DFT results

PtNa2C2 in No. 164 was studied in HSE06 + spin-orbit coupling, where its intrinsic a-axis thermopower at 300 K equals -1043 uV/K, its intrinsic a-axis thermopower at 600 K equals -594 uV/K, its intrinsic a-axis thermopower at 900 K equals -438 uV/K, its intrinsic S_cc(300 K) equals -300 uV/K, its intrinsic S_cc(600 K) equals -85 uV/K and its intrinsic S_cc(900 K) equals -29 uV/K. Within HSE06 + spin-orbit coupling, wurtzite-stannite copper zinc germanium sulfide is found to have an intrinsic a-axis thermopower at 900 K of -420 uV/K, a Seebeck coefficient S_b of the undoped material at 900 K of -661 uV/K and an intrinsic S_cc(900 K) of -666 uV/K. Within r²SCAN + spin-orbit coupling, Sb3SeS3 in No. 2 (remark: The undoped crystal's own electrons and holes change the coefficient by 10 μV/K or more up to 10²¹ per cm³ at 300 K, up to 10²¹ at 600 K and up to 10²¹ at 900 K, and the second set's often at heavier doping and lower temperature too. Those values, of which some even have their sign reversed, hang on the overlap, and on giving electrons and holes the same relaxation time. r2SCAN can close a real gap. HSE06 gives these bands no gap) is found to have a S_undoped(300 K) of -1 uV/K, a S_undoped(600 K) of -3 uV/K and a S_undoped(900 K) of -5 uV/K. Within HSE06 + spin-orbit coupling, CuInZrS3 in Cmcm is found to have an intrinsic a-axis thermopower at 600 K of -710 uV/K, an intrinsic a-axis thermopower at 900 K of -483 uV/K, a Seebeck coefficient S_b of the undoped material at 600 K of 978 uV/K, a Seebeck coefficient S_b of the undoped material at 900 K of 698 uV/K, an intrinsic S_cc(600 K) of 856 uV/K and an intrinsic S_cc(900 K) of 634 uV/K. Within r²SCAN + spin-orbit coupling, bowieite (rhodium(III) sulfide) (remark: The undoped crystal's own electrons and holes change the coefficient by 10 μV/K or more up to 10¹⁹ per cm³ at 600 K and up to 10²⁰ at 900 K, and the second set's often at heavier doping and lower temperature too. Those values hang on the gap, and on giving electrons and holes the same relaxation time. r2SCAN usually makes a gap too narrow) is found to have an intrinsic S_cc(300 K) of 340 uV/K and an intrinsic S_cc(600 K) of 112 uV/K. tin disulfide in No. 166 was studied in r²SCAN + spin-orbit coupling, where its intrinsic a-axis thermopower at 900 K equals -557 uV/K and its intrinsic S_cc(900 K) equals 339 uV/K. Within r²SCAN + spin-orbit coupling, MgHgSe2 in Cm (remark: The undoped crystal's own electrons and holes change the coefficient by 10 μV/K or more up to 10¹⁸ per cm³ at 900 K, and the second set's often at heavier doping and lower temperature too. Those values hang on the gap, and on giving electrons and holes the same relaxation time. r2SCAN usually makes a gap too narrow. HSE06 gives these bands a gap of 1.43 eV) is found to have a S_undoped(600 K) of -628 uV/K and a S_undoped(900 K) of -429 uV/K. ordered AlSb0.25As0.75 in No. 215 was studied in HSE06 + spin-orbit coupling, where its S_undoped(600 K) equals -385 uV/K and its S_undoped(900 K) equals -228 uV/K. Within HSE06 + spin-orbit coupling, Zn2Cu2Ca3As4 in No. 164 is found to have a S_undoped(300 K) of 221 uV/K, a S_undoped(600 K) of 127 uV/K and a S_undoped(900 K) of 91 uV/K. half-Heusler ScAuSn in F-43m was studied in r²SCAN + spin-orbit coupling (remark: The undoped crystal's own electrons and holes change the coefficient by 10 μV/K or more up to 10¹⁹ per cm³ at 300 K, up to 10²⁰ at 600 K and up to 10²⁰ at 900 K, and the second set's often at heavier doping and lower temperature too. Those values, of which some even have their sign reversed, hang on the gap, and on giving electrons and holes the same relaxation time. r2SCAN usually makes a gap too narrow. HSE06 gives these bands a gap of 0.17 eV), where its S_undoped(300 K) equals -22 uV/K, its S_undoped(600 K) equals -26 uV/K and its S_undoped(900 K) equals -27 uV/K. Within HSE06 + spin-orbit coupling, Heusler AlNbRu2 is found to have a S_undoped(300 K) of -134 uV/K, a S_undoped(600 K) of -47 uV/K and a S_undoped(900 K) of -10 uV/K. Within r²SCAN + spin-orbit coupling, SnBeSb2 in No. 122 (remark: The undoped crystal's own electrons and holes change the coefficient by 10 μV/K or more up to 10¹⁹ per cm³ at 300 K, up to 10¹⁹ at 600 K and up to 10²⁰ at 900 K, and the second set's often at heavier doping and lower temperature too. Those values hang on the gap, and on giving electrons and holes the same relaxation time. r2SCAN usually makes a gap too narrow. HSE06 gives these bands a gap of 0.37 eV) is found to have a S_undoped(300 K) of -6 uV/K, a S_undoped(600 K) of 4 uV/K and a S_undoped(900 K) of 7 uV/K. TaSiAs in No. 129 was studied in r²SCAN + spin-orbit coupling (remark: The undoped crystal's own electrons and holes change the coefficient by 10 μV/K or more up to 10²¹ per cm³ at 300 K, up to 10²¹ at 600 K and up to 10²¹ at 900 K, and the second set's often at heavier doping and lower temperature too. Those values hang on the overlap, and on giving electrons and holes the same relaxation time. r2SCAN can close a real gap. HSE06 gives these bands no gap), where its S_undoped(300 K) equals 4 uV/K, its S_undoped(600 K) equals 0 uV/K and its S_undoped(900 K) equals 0 uV/K. Sb2Te5 in No. 12 was studied in r²SCAN + spin-orbit coupling (remark: The undoped crystal's own electrons and holes change the coefficient by 10 μV/K or more up to 10¹⁹ per cm³ at 600 K and up to 10¹⁹ at 900 K, and the second set's often at heavier doping and lower temperature too. Those values, of which some even have their sign reversed, hang on the gap, and on giving electrons and holes the same relaxation time. r2SCAN usually makes a gap too narrow. HSE06 gives these bands a gap of 0.49 eV), where its S_undoped(300 K) equals -165 uV/K, its S_undoped(600 K) equals -114 uV/K and its S_undoped(900 K) equals -99 uV/K. Within HSE06 + spin-orbit coupling, Ag2CdSnSe2S2 in Fmm2 is found to have an intrinsic a-axis thermopower at 600 K of -145 uV/K, an intrinsic a-axis thermopower at 900 K of -98 uV/K, a Seebeck coefficient S_b of the undoped material at 600 K of -782 uV/K, a Seebeck coefficient S_b of the undoped material at 900 K of -520 uV/K, an intrinsic S_cc(600 K) of -612 uV/K and an intrinsic S_cc(900 K) of -430 uV/K. HgKF3 in No. 221 was studied in r²SCAN + spin-orbit coupling (remark: The undoped crystal's own electrons and holes change the coefficient by 10 μV/K or more up to 10¹⁸ per cm³ at 900 K, and the second set's often at heavier doping and lower temperature too. Those values hang on the gap, and on giving electrons and holes the same relaxation time. r2SCAN usually makes a gap too narrow. HSE06 gives these bands a gap of 2.16 eV), where its S_undoped(600 K) equals -255 uV/K and its S_undoped(900 K) equals -161 uV/K. Within r²SCAN + spin-orbit coupling, FeSbS in No. 14 (remark: The undoped crystal's own electrons and holes change the coefficient by 10 μV/K or more up to 10¹⁸ per cm³ at 600 K and up to 10²⁰ at 900 K, and the second set's often at heavier doping and lower temperature too. Those values, of which some even have their sign reversed, hang on the gap, and on giving electrons and holes the same relaxation time. r2SCAN usually makes a gap too narrow) is found to have a S_undoped(600 K) of -37 uV/K and a S_undoped(900 K) of -129 uV/K. Within r²SCAN + spin-orbit coupling, TiRu2Si in No. 225 (remark: The undoped crystal's own electrons and holes change the coefficient by 10 μV/K or more up to 10¹⁹ per cm³ at 300 K, up to 10¹⁹ at 600 K and up to 10²⁰ at 900 K, and the second set's often at heavier doping and lower temperature too. Those values hang on the gap, and on giving electrons and holes the same relaxation time. HSE06 gives these bands a gap of 0.71 eV) is found to have a S_undoped(300 K) of 47 uV/K, a S_undoped(600 K) of 40 uV/K and a S_undoped(900 K) of 40 uV/K. Within HSE06 + spin-orbit coupling, Ga2SrAs2 in No. 10 is found to have an intrinsic S(600 K) along the σ_max axis of -556 uV/K, an intrinsic S(900 K) along the σ_max axis of -397 uV/K, an undoped Seebeck coefficient along the second-best conducting direction at 600 K of 95 uV/K, an undoped Seebeck coefficient along the second-best conducting direction at 900 K of 189 uV/K, an undoped Seebeck coefficient along the third-best conducting direction at 600 K of -536 uV/K and an undoped Seebeck coefficient along the third-best conducting direction at 900 K of -450 uV/K. Within HSE06 + spin-orbit coupling, MoNiP2 in P63/mmc is found to have an intrinsic a-axis thermopower at 300 K of -4 uV/K, an intrinsic a-axis thermopower at 600 K of -11 uV/K, an intrinsic a-axis thermopower at 900 K of -18 uV/K, an intrinsic S_cc(300 K) of 9 uV/K, an intrinsic S_cc(600 K) of 16 uV/K and an intrinsic S_cc(900 K) of 24 uV/K. Within r²SCAN + spin-orbit coupling, Ca3Ga5 in Cmcm (remark: The undoped crystal's own electrons and holes change the coefficient by 10 μV/K or more up to 10²¹ per cm³ at 300 K, up to 10²¹ at 600 K and up to 10²¹ at 900 K, and the second set's often at heavier doping and lower temperature too. Those values hang on the overlap, and on giving electrons and holes the same relaxation time. r2SCAN can close a real gap. HSE06 gives these bands no gap) is found to have an intrinsic S_cc(300 K) of 14 uV/K, an intrinsic S_cc(600 K) of 28 uV/K and an intrinsic S_cc(900 K) of 40 uV/K. Within r²SCAN + spin-orbit coupling, Ca3Sr3As4P2 in No. 189 (remark: The undoped crystal's own electrons and holes change the coefficient by 10 μV/K or more up to 10¹⁹ per cm³ at 600 K and up to 10²⁰ at 900 K, and the second set's often at heavier doping and lower temperature too. Those values, of which some even have their sign reversed, hang on the gap, and on giving electrons and holes the same relaxation time. r2SCAN usually makes a gap too narrow. HSE06 gives these bands a gap of 0.65 eV) is found to have an intrinsic a-axis thermopower at 300 K of 337 uV/K, an intrinsic a-axis thermopower at 600 K of 264 uV/K, an intrinsic a-axis thermopower at 900 K of 255 uV/K, an intrinsic S_cc(300 K) of -508 uV/K, an intrinsic S_cc(600 K) of -343 uV/K and an intrinsic S_cc(900 K) of -292 uV/K. Sn2Zn2As3N in No. 5 was studied in r²SCAN + spin-orbit coupling (remark: The undoped crystal's own electrons and holes change the coefficient by 10 μV/K or more up to 10¹⁹ per cm³ at 300 K, up to 10²⁰ at 600 K and up to 10²⁰ at 900 K, and the second set's often at heavier doping and lower temperature too. Those values, of which some even have their sign reversed, hang on the gap, and on giving electrons and holes the same relaxation time. r2SCAN usually makes a gap too narrow. HSE06 gives these bands a gap of 0.27 eV), where its intrinsic S(300 K) along the σ_max axis equals -25 uV/K, its intrinsic S(600 K) along the σ_max axis equals -21 uV/K, its intrinsic S(900 K) along the σ_max axis equals -28 uV/K, its undoped Seebeck coefficient along the second-best conducting direction at 300 K equals -77 uV/K, its undoped Seebeck coefficient along the second-best conducting direction at 600 K equals -58 uV/K and its undoped Seebeck coefficient along the second-best conducting direction at 900 K equals -55 uV/K. Within HSE06 + spin-orbit coupling, HgAg2SiTeS3 in No. 8 is found to have an intrinsic S(600 K) along the σ_max axis of -230 uV/K, an intrinsic S(900 K) along the σ_max axis of -147 uV/K, an undoped Seebeck coefficient along the second-best conducting direction at 600 K of -824 uV/K, an undoped Seebeck coefficient along the second-best conducting direction at 900 K of -574 uV/K, an undoped Seebeck coefficient along the third-best conducting direction at 600 K of -604 uV/K and an undoped Seebeck coefficient along the third-best conducting direction at 900 K of -423 uV/K.